First-principles data

1. Cs2KInI6 [Fm-3m]: MACE-MPA-0 (machine-learned potential) unit cell volume (40 atoms) 2027 Å³, volume per atom 50.66 Å³
2. Ca2AgN [Cmcm]: r2SCAN meta-GGA unit cell volume (Z = 4) 324.6 Å³, volume per atom 20.29 Å³
3. TiNbCAs [R3m]: GGA-PBEsol unit cell volume (hexagonal axes) 163.8 Å³, number of formula units Z 3, volume per atom 13.65 Å³
4. Hf3SiO8 [I-42m]: r2SCAN meta-GGA unit cell volume (24 atoms) 253.4 Å³
5. Sc2SiSe [R-3m]: GGA-PBEsol unit cell volume (hexagonal axes, Z = 3) 237.2 Å³
6. NbW2Mo [Fm-3m]: r2SCAN meta-GGA unit cell volume (Z = 4) 260.1 Å³
7. Ti3Cu2In3 [P-62m]: SevenNet-0 (machine-learned potential) unit cell volume (Z = 1) 141.9 Å³, volume per atom 17.74 Å³
8. SrCu4P2 [R-3m]: r2SCAN+D3(BJ) unit cell volume (hexagonal axes) 320.4 Å³, number of formula units Z 3
9. K3Na3MnI8 [R-3m]: r2SCAN+U+rVV10 unit cell volume (hexagonal axes) 1745 Å³, number of formula units Z 3
10. hexagonal-diamond Ge: GGA-PBE unit cell volume 95.82 Å³, number of atoms in the cell 4
11. RbCaU2S4 [R-3m]: GGA-PBE unit cell volume (hexagonal axes, Z = 3) 590.4 Å³
12. HfTiS4 [P-3m1]: r2SCAN+D3(BJ) unit cell volume 123.9 Å³, number of formula units Z 1
13. BaLaFe8 [I4/mmm]: r2SCAN meta-GGA unit cell volume 773.2 Å³, number of atoms in the cell 40, volume per atom 19.33 Å³
14. Cs3AgMoWO8 [P3m1]: HSE06 hybrid DFT unit cell volume (Z = 1) 297.4 Å³
15. Ge3SiO8 [Imm2]: SevenNet-0 (machine-learned potential) unit cell volume (48 atoms) 446.2 Å³, volume per atom 9.296 Å³
16. BiSbO4 [Cmmm]: GGA-PBEsol unit cell volume (12 atoms) 171.6 Å³, volume per atom 14.30 Å³